Calculated properties

IrRh2Pt (R-3m), (11-20) surface, 4.1 Å film by SevenNet-0 (machine-learned potential) => surface energy σ 2.11 J m-2
AlFe6Si(112) surface (P4/mmm) by r²SCAN => surface energy σ 2.20 J m-2
TiThN2(102) surface (Pnma) by r²SCAN => surface energy σ 1.90 J m-2
PaSi3(111) surface (Pm-3m) by PBEsol => surface energy σ 1.36 J m-2
SnTi4O10(111) surface (P-1) by r²SCAN => surface energy σ 0.93 J m-2
Nb5Se4(110) surface (I4/m), Se termination above Nb by r²SCAN => surface energy σ 0.60 J m-2
RuFe2Te3Se3(310) surface (Pmn21), spin-unpolarized by r2SCAN+rVV10 => surface energy σ 0.95 J m-2
AlZn2CuS4(103) surface (I-4) by r²SCAN => surface energy σ 0.71 J m-2
Mg2Si3O8(110) surface (C2/m), film thickness 14.2 Å by rSCAN (remark: doubtful: it includes the strain energy of another functional's geometry) => surface energy σ 1.45 J m-2
YLiKF5(010) surface (P21/c), Li termination above F, F, K, F, F and F by r²SCAN => surface energy σ 0.57 J m-2
SbO2 (C2), (101) surface by r²SCAN (remark: perhaps lowered by a distortion) => surface energy σ 0.70 J m-2
NbPt2Zn (P4/mmm), (100) surface, ending in half a plane of Pt over NbZn by r²SCAN => surface energy σ 2.36 J m-2